With PET-OMat, harmonic, at constant volume, on a structure that the potential relaxed and DFT didn't, we obtain for CrTiF8 [P-1] a constant-volume heat capacity CV at 298 K (MLIP, harmonic approximation) of 201 J/(mol K).
Calculations on orthorhombic tantalum gallium germanide (TaGa2Ge2) [Pmma, no. 51] with a learned potential, harmonic, at constant volume, without any electrons' part, on a structure that the potential relaxed and DFT didn't yield a constant-volume heat capacity CV at 298 K (MLIP, harmonic approximation) of 117.0 J/(mol K).
With a learned potential, harmonic, at constant volume, without any electrons' part, on a structure that the potential relaxed and DFT didn't, we obtain for triclinic ZnO3H4 [P1, no. 1] a constant-volume heat capacity CV at 298 K (MLIP, harmonic approximation) of 103.2 J/(mol K).
Calculations on monoclinic bismuth scandium oxide (BiSc2O5) [P21/c, no. 14] with PET-MAD, harmonic, at constant volume, on a structure that the potential relaxed and DFT didn't yield a constant-volume heat capacity CV at 298 K (MLIP, harmonic approximation) of 157.6 J/(mol K).
Calculations on orthorhombic barium strontium zirconium oxide (BaSr23Zr4O32) [Cmmm, no. 65] with a learned potential, harmonic, at constant volume, without any electrons' part, on a structure that the potential relaxed and DFT didn't yield a constant-volume heat capacity CV at 298 K (MLIP, harmonic approximation) of 1284 J/(mol K).
With a learned potential, harmonic, at constant volume, on a structure that the potential relaxed and DFT didn't, we obtain for rhombohedral intermetallic Ca5Al9 [R-3m, no. 166] (element: Al) a constant-volume heat capacity CV at 298 K (MLIP, harmonic approximation) of 322 J/(mol K).
With PET-MAD, harmonic, at constant volume, on a structure that the potential relaxed and DFT didn't, we obtain for tetragonal calcium yttrium antimonide (Ca3Y2Sb4) [P41212, no. 92] a constant-volume heat capacity CV at 298 K (MLIP, harmonic approximation) of 216.9 J/(mol K).
With a learned potential, harmonic, at constant volume, without any electrons' part, on a structure that the potential relaxed and DFT didn't, we obtain for orthorhombic strontium magnesium oxide (SrMg2O3) [Immm, no. 71] a constant-volume heat capacity CV at 298 K (MLIP, harmonic approximation) of 115.8 J/(mol K).
Calculations on cubic GaSrBaSbO6 [F-43m, no. 216] with a learned potential, harmonic, at constant volume, without any electrons' part, on a structure that the potential relaxed and DFT didn't yield a constant-volume heat capacity CV at 298 K (MLIP, harmonic approximation) of 200 J/(mol K).
Calculations on Ge3SiO8 [P21/c] with a learned potential, harmonic, at constant volume, without any electrons' part, on a structure that the potential relaxed and DFT didn't yield a constant-volume heat capacity CV at 298 K (MLIP, harmonic approximation) of 188 J/(mol K).
Calculations on CuTaMoO6 [P1] with a learned potential, harmonic, at constant volume, without any electrons' part, on a structure that the potential relaxed and DFT didn't yield a constant-volume heat capacity CV at 298 K (MLIP, harmonic approximation) of 171.0 J/(mol K).
Calculations on Cd2BeO3 [Pca21] with PET-MAD, harmonic, at constant volume, on a structure that the potential relaxed and DFT didn't yield a constant-volume heat capacity CV at 298 K (MLIP, harmonic approximation) of 114.6 J/(mol K).
Calculations on HoCdMnScO6 [P21] with PET-OMat, harmonic, at constant volume, on a structure that the potential relaxed and DFT didn't yield a constant-volume heat capacity CV at 298 K (MLIP, harmonic approximation) of 198 J/(mol K).
With PET-MAD, harmonic, at constant volume, on a structure that the potential relaxed and DFT didn't, we obtain for ZnTi2GeS6 [Imma] a constant-volume heat capacity CV at 298 K (MLIP, harmonic approximation) of 227 J/(mol K).
With a learned potential, harmonic, at constant volume, without any electrons' part, on a structure that the potential relaxed and DFT didn't, we obtain for hexagonal tantalum phosphide (TaP) [P-6m2, no. 187] a constant-volume heat capacity CV at 298 K (MLIP, harmonic approximation) of 43.0 J/(mol K).
Calculations on orthorhombic Au2BaGeSe4 [C2221, no. 20] with a learned potential, harmonic, at constant volume, without any electrons' part, on a structure that the potential relaxed and DFT didn't yield a constant-volume heat capacity CV at 298 K (MLIP, harmonic approximation) of 190.4 J/(mol K).